First-principles data

crystal, space group, system, method, calculated electronic band gap [eV]
Y4CuSeS2, "P2/m, #10", -, r²SCAN, 0.00
Nb2MoCo, P4/mmm, "+3.6% uniaxial strain along [001], other dimensions held", HSE06, 0.00
Ba4P2O, "Cmce, #64", -, B1WC, 1.70
Pt3Cd, "Pm-3m, #221", biaxially strained by -0.8% in the (001) plane, r²SCAN, 0.00
BaSbF, P21/m, -, HSE06, 0.00
CsBaB3O6, "P321, #150", -, HSE06, 5.66
Cs4TlCl5, I4, +2.4% uniaxial strain along [100], PBEsol, 4.19
ordered Ba0.8Sr0.2O, "I4/m, #87", -, HSE06, 3.49
C5H3I2N, "Fmm2, #42", at 2 GPa, HSE06+D3, 3.75
C20H15NO, "P-1, #2", -, HSE06, 2.82
half-Heusler ZrCoSb, F-43m, -, r2SCAN0, 2.37
PtPdSe4, "C2/m, #12", "two-dimensional structure, 1-layer-thick film", r2SCAN+D3(BJ), 0.89